r²SCAN+SOC gives TiFe₄Pd (F-43m) (remark: doubtful) a net magnetic moment per formula unit of 9.38 μB.
r²SCAN+U+rVV10 gives Fr₂VCl₅ (P4/mmm) a net magnetic moment per formula unit of 0.00 μB.
HSE06 predicts that Mn₃ZnS₂Te₂ (Pm) has a net magnetic moment per formula unit of 0.00 μB.
r²SCAN gives SrNi2As2 (I4/mmm) a net magnetic moment per formula unit of 0.00 μB.
GGA-PBE predicts that MgMnF4 (Cmc21) has a net magnetic moment per formula unit of 0.00 μB.
HSE06 gives CuAu₂TaTe₄ (P-42m) a net magnetic moment per formula unit of 0.00 μB.
r²SCAN predicts that Mn2Co3Ni3 (P-4m2) (remark: another spin order may be lower) has a net magnetic moment per formula unit of 13.97 μB.
r²SCAN+rVV10 gives CsInGe₂Te₆ (P1) a net magnetic moment per formula unit of 0.00 μB.
HSE06 predicts that Co₂IrNi₃Ga₂ (P-4m2) (remark: another spin order may be lower) has a net magnetic moment per formula unit of 4.80 μB.
r²SCAN predicts that Mg₅₆TiSi₇N₄₈ (F222) has a net magnetic moment per formula unit of 0.00 μB.
r²SCAN predicts that Hf₂Co₃Zn (P-3m1) (remark: another spin order may be lower) has a net magnetic moment per formula unit of 1.14 μB.
r²SCAN predicts that YZrNbO₆ (P2/c) has a net magnetic moment per formula unit of 0.00 μB.
r²SCAN gives MnWB₄ (Immm) (remark: another spin order may be lower) a net magnetic moment per formula unit of 3.66 μB.
r²SCAN gives MnPd₆Ga₂ (C2/m) a net magnetic moment per formula unit of 0.00 μB.
r²SCAN gives Re₂O₅N (P4/mmm) a net magnetic moment per formula unit of 0.00 μB.
r²SCAN gives LiAg₁₁Au₄ (I4/mmm) a net magnetic moment per formula unit of 0.00 μB.
r²SCAN+rVV10 predicts that K₂LiCrF₆ (Fm-3m) has a net magnetic moment per formula unit of 0.00 μB.
r²SCANh gives NbVO₄ (P2₁2₁2) a net magnetic moment per formula unit of 0.00 μB.
r²SCAN predicts that Rb₃Lu₂(AsO₄)₃ (R-3c) has a net magnetic moment per formula unit of 0.00 μB.
r²SCAN predicts that TaTc (Pm-3m) has a net magnetic moment per formula unit of 0.00 μB.
r²SCAN+D4 predicts that Mo₂BTeSe₄ (P3m1) has a net magnetic moment per formula unit of 0.00 μB.
r²SCAN+rVV10 gives Rb₃TaTe₅ (P-62m) a net magnetic moment per formula unit of 0.00 μB.
GGA-PBE predicts that Sr₂ZnBi₂ (Ibam) has a net magnetic moment per formula unit of 0.00 μB.
r²SCAN+rVV10 predicts that Zn₉Be₂Mn₂As₂Te₁₀ (P4₂/nmc) has a net magnetic moment per formula unit of 0.00 μB.